Calculated properties

Ag2TeO5 in Cc by r²SCAN => rms vibrational amplitude of silver along a single axis at T = 298 K 0.107 Å, rms vibrational amplitude of tellurium along a single axis at T = 298 K 0.072 Å, rms vibrational amplitude of oxygen along a single axis at T = 298 K 0.112 Å
ordered Hg0.2Cd0.8S in R3m by r2SCAN+rVV10 => mean Bader basin volume V_Bader of Hg 25.0 Å3, mean Bader basin volume V_Bader of Cd 20.6 Å3, mean Bader basin volume V_Bader of S 28.8 Å3